First-principles data

crystal	symmetry	system	functional	energy of the first 4f→5d absorption band of Ce³⁺ [eV]	5d-to-4f radiative transition energy of trivalent cerium [eV]
Li10BaLa4Al4SiO20	No. 8	site: La1	r2SCAN+U ΔSCF, scaled to measurement	3.20	2.93